First-principles data

formula	symmetry	method	magnetic moment per atom [μB/atom]
Ba<sub>3</sub>CoN<sub>2</sub>O	P4/mmm, no. 123	HLE17	0.43